[r2SCAN+rVV10] La2PbBi [R-3m, no. 166]: net magnetic moment μ = 0.00 μB per atom
[r2SCAN] Rb2VO3 [Cmcm, no. 63], (111) face: surface ionisation energy = 1.53 eV
[HSE12] C10H2I2O2S2 [P21/c, no. 14], at p = 3 GPa: calculated min. direct gap = 1.318 eV, m_h* (harmonic average over directions) = 0.990 m0
[r2SCAN+U] CoFeAlO4 [P4122]: conduction-band effective mass = 11.00 m0
[r2SCAN with HSE06 band edges] ZnBeSe2 [I-42d], Se on Zn's site: zero-phonon line (ZPL) for hole capture at q = -1 = 2.08 eV, relaxation energy for hole capture in charge state -1 = 0.87 eV, mean energy of the phonons coupled to hole capture by a centre of charge -1 = 19 meV, HR factor S, lower limit (h⁺ capture, charge state -1) = 45.0, classical NMP hole-capture barrier (initial charge state -1) = 0.43 eV, photoluminescence peak energy for radiative recombination of a valence-band hole with the defect in charge state -1 = 1.21 eV
[rVV10] As4Te3SeCl4 [P1]: enthalpy of formation = -0.42 eV per atom
[r2SCAN] NaMg(SO4)F·2H2O [P21/m]: hydrogen 1s occupation number per atom = 0.4, centroid of the occupied H 1s PDOS (E_VBM = 0) = -7.09 eV, sulfur 3p occupation number per atom = 1.2, centroid of the occupied S 3p PDOS (E_VBM = 0) = -5.87 eV, oxygen 2p occupation number per atom = 5.0, centroid of the occupied O 2p PDOS (E_VBM = 0) = -3.12 eV
[r2SCAN+rVV10] ordered Mg0.8Zn0.2Se [R3m, no. 160], T = 300 K: lattice heat conductivity = 14 W/m·K, monoisotopic lattice thermal conductivity = 15 W/m·K, κ_L at 100 nm grain size = 7.5 W/m·K, thermal diffusivity due to phonons = 9.0 mm²/s, isochoric heat capacity per unit volume = 1.51 MJ/(m³ K), anharmonic linewidth/frequency (heat-capacity-weighted, %) = 0.72